Task: estimate the PBE result for AlB2-type CaGa2 (P6/mmm).
Answer: conventional cell volume (Z = 1) 69.40 Å³

Task: estimate the PBEsol result for RuAl2B6 (R-3m, no. 166).
Answer: conventional cell volume (hexagonal axes, 27 atoms) 228.1 Å³

Task: estimate the rev-vdW-DF2 result for SnGeF4 (C2, no. 5).
Answer: conventional cell volume 203.4 Å³ and number of formula units Z 2

Q: What does rev-vdW-DF2 give for Zr2TiSe6 (C2/m, no. 12)?
A: The conventional cell volume is 430.4 Å³ and the number of formula units Z is 2.

Task: estimate the r²SCAN+rVV10 result for C7H7ClN2O3 (C2/c, no. 15).
Answer: conventional cell volume (Z = 8) 1685 Å³

Task: estimate the r2SCAN result for CeHfO4 (C2/c, no. 15).
Answer: conventional cell volume 306.7 Å³ and number of atoms in the cell 24

Task: estimate the PET-OMAD-S (machine-learned potential) result for Nb4C3Hf (P63/mmc).
Answer: conventional cell volume 215.6 Å³ and number of formula units Z 2

Task: estimate the PBEsol result for Ba4ZrTaRu2O12 (R-3m, no. 166).
Answer: conventional cell volume (hexagonal axes, 60 atoms) 839.1 Å³